Compound, Symmetry, System, Method, Remark, Result
LaSc2Ag, P4mm, -, r2SCAN, -, La 5d PDOS at E_F (states/eV/La atom) 1.16; La 4f PDOS at E_F (states/eV/La atom) 0.11; Sc 3d PDOS at E_F (states/eV/Sc atom) 0.55; Ag 4d PDOS at E_F (states/eV/Ag atom) 0.048
corundum-type Mg4Nb2O9, -, -, r2SCAN, -, rms atomic displacement of magnesium per Cartesian direction at 298 K 0.074 Å; rms atomic displacement of niobium per Cartesian direction at 298 K 0.060 Å; rms atomic displacement of oxygen per Cartesian direction at 298 K 0.073 Å
LiBa2AgBr6, R3, -, MACE-MPA-0 (machine-learned potential), -, lowest zone-centre optic mode frequency (negative when imaginary) 32.57 cm^-1
CaCoP2O7, P-1, -, GW (G0W0 from r2SCAN), -, theoretical minimum direct band gap 4.95 eV; theoretical fundamental gap including spin–orbit effects 4.95 eV; renormalisation factor Z at the valence-band maximum 0.73; quasiparticle renormalization factor Z at the CBM 0.72
Y2ZnTiO6, P21/c, p-type transport, r2SCAN+SOC, -, "S (300 K, doping 1e+18 cm⁻³) 793 μV/K; S (300 K, doping 1e+19 cm⁻³) 594 μV/K; S (300 K, doping 1e+20 cm⁻³) 397 μV/K; S (300 K, doping 1e+21 cm⁻³) 204 μV/K"
ScIr2Ga2, P4/mbm, -, r2SCAN, -, interband part of Im ε(ω) at a photon energy of 3 eV 9.2; interband part of Im ε(ω) at a photon energy of 5 eV 10
ScIn3S6, R32, -, r2SCAN+rVV10, -, crystallographic density D_x 4.43 g/cm^3; energy relative to competing phases 18 meV/atom; cohesive energy 4.18 eV atom⁻¹
SnIrS, P21/c, conduction-band electrons, HSE06+SOC, -, peak thermoelectric power factor per relaxation time at room temperature 9.1 ×10¹⁰ W/(m K² s); peak thermoelectric power factor per relaxation time at 600 K 26 ×10¹⁰ W/(m K² s); peak thermoelectric power factor per relaxation time at 900 K 46 ×10¹⁰ W/(m K² s)
1T-hafnium diselenide, P-3m1, p-type transport, r2SCAN+SOC, "The undoped crystal's own electrons and holes change the coefficient by 10 μV/K or more up to 10¹⁸ per cm³ at 600 K and up to 10¹⁹ at 900 K, and the second set's often at heavier doping and lower temperature too. Those values hang on the gap, and on giving electrons and holes the same relaxation time. r2SCAN usually makes a gap too narrow. HSE06 gives these bands a gap of 0.96 eV", peak thermoelectric power factor per relaxation time at room temperature 8.4 ×10¹⁰ W/(m K² s); peak thermoelectric power factor per relaxation time at 600 K 23 ×10¹⁰ W/(m K² s); peak thermoelectric power factor per relaxation time at 900 K 39 ×10¹⁰ W/(m K² s)
NiAs-type chromium antimonide, P63/mmc, -, r2SCAN, -, interband part of Im ε(ω) at a photon energy of 0.5 eV 41; interband part of Im ε(ω) at a photon energy of 0.75 eV 28; interband part of Im ε(ω) at a photon energy of 1 eV 18; interband part of Im ε(ω) at a photon energy of 1.25 eV 13; interband part of Im ε(ω) at a photon energy of 1.5 eV 16; interband part of Im ε(ω) at a photon energy of 2 eV 19
Co3Se4O10Cl2, C2/m, -, r2SCAN+U, -, effective density of states for holes at room temperature 1.2e+20 cm⁻³; energy offset ΔE to the next same-spin valence band 0.07 eV; splitting between the highest spin-up and highest spin-down valence states 0.09 eV
Ca2(OH)2BrCl, P3m1, -, r2SCAN shifted to the HSE06 gap, -, ordinary refractive index at 589 nm 1.74; c-axis refractive index at 589 nm 1.75
trigonal magnesium antimonide, -, -, r2SCAN+rVV10, -, rms displacement of Mg along c at 298 K 0.132 Å; rms displacement of Mg perpendicular to c at 298 K 0.134 Å; rms displacement of Sb along c at 298 K 0.104 Å; rms displacement of Sb perpendicular to c at 298 K 0.113 Å
KLiHfCl6, P-31c, -, r2SCAN+rVV10 shifted to the HSE06 gap, -, direct optical absorption onset E_onset at 1 μm⁻¹ 5.79 eV; theoretical absorption onset relative to the band gap 0.01 eV; direct optical absorption onset E_onset at 10 μm⁻¹ 5.82 eV; direct optical absorption coefficient α at λ = 589 nm 0.00 per μm; η_max of an ideal 0.5 μm thick solar cell (direct transitions only) 0.0 %
Ba2RhAu, Amm2, -, r2SCAN, -, average Bader charge of Ba 1.15 e; average Bader charge of Rh -1.17 e; average Bader charge of Au -1.12 e
LaAgPb2Al, I-4m2, -, PET-OMat-S (machine-learned potential), -, formation energy per atom -0.15 eV atom⁻¹
Sr2TiMoO6, C2/m, -, r2SCAN+U, -, energy above the hull (EAH) 8 meV/atom; crystallographic density D_x 5.55 g/cm^3
Sc4Ru2Zn, R-3m, -, r2SCAN, -, volume-specific absorption cross-section σ_abs/V of a small sphere in H₂O (400–700 nm) 15 μm²/μm³; volume-specific absorption cross-section σ_abs/V of a small sphere in H₂O (700–1350 nm) 4.7 μm²/μm³
Co3Mn3Nb2O16, P1, -, r2SCAN+U, -, single-crystal elastic constant C44 59.3 GPa; single-crystal elastic constant C55 61.2 GPa; single-crystal elastic constant C66 86.8 GPa; single-crystal elastic constant C14 5.6 GPa; single-crystal elastic constant C15 2.4 GPa; single-crystal elastic constant C16 -1.5 GPa
C8H8HoNO9, P-1, -, r2SCAN+rVV10, -, single-crystal elastic constant C24 2.5 GPa; single-crystal elastic constant C25 4.6 GPa; single-crystal elastic constant C26 9.8 GPa; single-crystal elastic constant C34 10.6 GPa; single-crystal elastic constant C35 12.4 GPa; single-crystal elastic constant C36 -7.7 GPa
TcRu3, P63/mmc, -, r2SCAN, -, net magnetic moment μ 0.00 Bohr magnetons per atom
P21/c La2Si2O7(001) on I-42d CdGeAs2(110), -, -, r2SCAN+rVV10 with HSE06 band edges, -, VBO (film − the substrate) -2.72 eV; CBO (film − the substrate) 3.77 eV
HfZrO4, Pc, "Ga on Hf's site next to Y on Zr's site, an ordered alloy", r2SCAN, the host may rearrange around Ga_Hf–Y_Zr(+1), (0/+) defect level above the top of the valence band -0.08 eV
In2Au4SbBi, Fmmm, -, HSE06, doubtful: it relaxed to a cell whose proportions differ from the given one's by over 8%, formation energy per atom -0.06 eV atom⁻¹